Computed values

Task: estimate the HSE06 result for N incorporated on the Se sublattice in Ba2TeSe2 in I4/mmm, tetragonal.
Answer: transition level above valence band (+1/0) 0.24 eV, transition level below conduction band (+1/0) 1.73 eV, transition level above valence band (0/-1) 0.65 eV and transition level below conduction band (0/-1) 1.31 eV

Q: What does HSE06 give for a H interstitial defect in Y3CuGeSe7 in P63, hexagonal?
A: The transition level above valence band (+1/-1) is 1.12 eV and the transition level below conduction band (+1/-1) is 0.94 eV.

Q: What does DD-RSH-CAM give for Mg incorporated on the Lu sublattice in zircon-type LuVO4 (remark: further charges may be stable)?
A: The transition level above valence band (0/-1) is 1.82 eV and the transition level below conduction band (0/-1) is 4.17 eV.

Task: estimate the r2SCAN with HSE06 band edges result for Nb incorporated on the Sn sublattice in BaSnF6 in R-3, rhombohedral.
Answer: transition level above valence band (0/-1) 7.02 eV

Task: estimate the r2SCAN with HSE06 band edges result for Sn vacancy in Hf3SnO8 in P2.
Answer: transition level above valence band (-3/-4) 2.04 eV and transition level below conduction band (-3/-4) 3.47 eV

Task: estimate the r2SCAN with HSE06 band edges result for Li incorporated on the Zn sublattice in stannite Cu2ZnGeS4.
Answer: transition level above valence band (0/-1) 0.09 eV and transition level below conduction band (0/-1) 1.55 eV

Task: estimate the HSE06 result for a pair made of Ga incorporated on the Sn sublattice and Al incorporated on the Sn sublattice in rutile SnO2 in P42/mnm, tetragonal.
Answer: transition level above valence band (-1/-2) 1.52 eV and transition level below conduction band (-1/-2) 1.32 eV

Task: estimate the HSE06 result for a Mo vacancy in Sr2MgMoO6 in I4/m, tetragonal (remark: further charges may be stable).
Answer: transition level above valence band (-2/-6) 2.72 eV and transition level below conduction band (-2/-6) 0.83 eV

Task: estimate the HSE06 result for P incorporated on the O site in glassy tungsten-oxygen (25 at.% W and 75 at.% O) (mean over sites) (remark: this method failed its lab check; a learned potential made the glass; the carrier often lies away from the defect).
Answer: transition level above valence band (+1/0) 3.25 eV and transition level below conduction band (+1/0) 0.52 eV

Q: What does DD-RSH-CAM give for interstitial Ru in monoclinic As2Se3 in P21/c?
A: The transition level above valence band (+2/+1) is 1.03 eV, the transition level below conduction band (+2/+1) is 1.21 eV, the transition level above valence band (-1/-2) is 1.54 eV and the transition level below conduction band (-1/-2) is 0.70 eV.

Task: estimate the r2SCAN with HSE06 band edges result for interstitial H in FeSi4P4 in P1.
Answer: transition level above valence band (+1/-1) 1.57 eV and transition level below conduction band (+1/-1) 0.30 eV

Task: estimate the DD-RSH-CAM result for Ca incorporated on the Zr sublattice in polar orthorhombic ZrO2.
Answer: transition level above valence band (0/-2) 1.79 eV and transition level below conduction band (0/-2) 4.65 eV

Q: What does HSE06 give for an Ag-on-In antisite in AgInSeS in Cc, monoclinic?
A: The transition level above valence band (0/-1) is 0.40 eV, the transition level below conduction band (0/-1) is 0.82 eV, the transition level above valence band (-1/-2) is 0.94 eV and the transition level below conduction band (-1/-2) is 0.29 eV.

Q: What does HSE06 give for Ni on Ga's site in amorphous InGaZnO4 (mean over sites) (remark: this method failed its lab check; a learned potential made the glass)?
A: The transition level above valence band (0/-1) is 1.64 eV and the transition level below conduction band (0/-1) is 1.05 eV.

Task: estimate the r2SCAN with HSE06 band edges result for a Ba vacancy in BaMgO2 in Cmcm, orthorhombic (remark: further charges may be stable).
Answer: transition level above valence band (-1/-2) 1.22 eV and transition level below conduction band (-1/-2) 3.47 eV

Q: What does HSE06 give for Zr incorporated on the La sublattice in La4N2Se3 in C2/c, monoclinic (site 8f at 0.16 0.42 0.57) (remark: further charges may be stable)?
A: The transition level above valence band (+1/0) is 2.35 eV and the transition level below conduction band (+1/0) is 0.04 eV.

Task: estimate the HSE06 result for Pm incorporated on the Sr sublattice in SrMgP3O2N5 in P21/c, monoclinic (remark: 4f levels left out).
Answer: transition level above valence band (+1/0) 4.30 eV, transition level below conduction band (+1/0) 1.31 eV, transition level above valence band (-2/-3) 5.50 eV and transition level below conduction band (-2/-3) 0.12 eV

Q: What does r2SCAN with HSE06 band edges give for Co incorporated on the Li sublattice in Li8Nb2O9 in P-1, triclinic (site 2i at 0.29 0.63 0.05) (remark: further charges may be stable)?
A: The transition level above valence band (+1/0) is 3.56 eV and the transition level below conduction band (+1/0) is 1.38 eV.

Task: estimate the HSE06 result for Li incorporated on the Sr sublattice in Sr4Hf3SnO12 in P-1, triclinic (site 2i at 0.01 0.52 0.25).
Answer: transition level above valence band (+1/-1) 0.80 eV and transition level below conduction band (+1/-1) 5.13 eV

Task: estimate the r2SCAN with HSE06 band edges result for Cl incorporated on the O sublattice in Bi4V2O11 in P-1, triclinic (site 2i at 0.02 0.76 0.49) (remark: further charges may be stable).
Answer: transition level above valence band (+1/0) 2.76 eV

Q: What does HSE06 give for a Cd-on-Te antisite in ordered Mg0.5Cd0.5Te in Pmn21, orthorhombic (remark: further charges may be stable)?
A: The transition level above valence band (+2/0) is 1.34 eV, the transition level below conduction band (+2/0) is 1.01 eV, the transition level above valence band (0/-1) is 2.11 eV and the transition level below conduction band (0/-1) is 0.24 eV.

Q: What does HSE06 give for a pair made of Sn incorporated on the In sublattice and C incorporated on the O sublattice in bixbyite In2O3 in Ia-3, cubic (remark: at or just beyond a band edge in HSE06)?
A: The transition level above valence band (0/-1) is 2.67 eV and the transition level below conduction band (0/-1) is -0.07 eV.

Q: What does r2SCAN with HSE06 band edges give for Al on Si's site in Ag10Si4O13 in P-1 (site 2i at 0.22 0.58 0.75) (remark: further charges may be stable)?
A: The transition level above valence band (0/-1) is 0.69 eV and the transition level below conduction band (0/-1) is 0.94 eV.

Q: What does DD-RSH-CAM give for an Y-on-Mg antisite in spinel Y2MgS4 (remark: further charges may be stable)?
A: The transition level above valence band (+1/0) is 3.41 eV and the transition level below conduction band (+1/0) is 0.04 eV.

Task: estimate the r2SCAN with HSE06 band edges result for interstitial H in BaSn2O3 in C2/c.
Answer: transition level above valence band (+1/-1) 1.19 eV and transition level below conduction band (+1/-1) 0.53 eV

Task: estimate the r2SCAN with HSE06 band edges result for Au vacancy in SrAu2O4 in I41/a.
Answer: transition level above valence band (-2/-3) 2.60 eV and transition level below conduction band (-2/-3) 0.65 eV

Task: estimate the HSE06 result for a pair made of Ge incorporated on the Si sublattice and Ga incorporated on the Si sublattice in 4H-SiC in P63mc, hexagonal.
Answer: transition level above valence band (0/-1) 0.23 eV and transition level below conduction band (0/-1) 2.91 eV

Q: What does r2SCAN with HSE06 band edges give for S incorporated on the As sublattice in Hf2RhIrAs2 in Pm, monoclinic (site 1b at 0.12 0.5 0.88)?
A: The transition level above valence band (+1/0) is 0.56 eV and the transition level below conduction band (+1/0) is 0.00 eV.

Task: estimate the r²SCAN result for S on P's site next to Si on In's site in zinc-blende InP in F-43m (remark: at or just beyond a band edge in HSE06).
Answer: transition level above valence band (+1/0) 1.14 eV

Q: What does HSE06 give for a Ga vacancy in HgGa4P4Se in R3m, rhombohedral (site 3a at 0 0 0.59)?
A: The transition level above valence band (0/-1) is 0.41 eV and the transition level below conduction band (0/-1) is 1.22 eV.

Q: What does r2SCAN with HSE06 band edges give for a Ti-on-Zn antisite in ordered inverse spinel Zn2TiO4 (site 4a at 0 0.24 0) (remark: further charges may be stable)?
A: The transition level above valence band (+2/+1) is 3.24 eV and the transition level below conduction band (+2/+1) is 0.92 eV.

Q: What does r2SCAN+rVV10 with HSE06 band edges give for an O vacancy in orthorhombic inverse perovskite Sr3SiO (remark: further charges may be stable)?
A: The transition level above valence band (+1/0) is 0.47 eV and the transition level below conduction band (+1/0) is 0.23 eV.